Calculated properties

| formula | symmetry | case | theory | lowest optical phonon at the zone centre (negative if imaginary) [cm⁻¹] |
|---|---|---|---|---|
| VTiB2 | Amm2 | at 10 GPa | DFT-PBEsol | 320.3 |
| carbonyl sulfide (COS) | R3m, #160 | - | r2SCAN+D3(BJ) | 103.5 |
| niobium (Nb) | Fddd, #70 | - | HISS | -36.66 |
| beta-tungsten monoboride | - | under uniaxial strain of -0.5% in the [001] direction | DFT-PBEsol | 151.6 |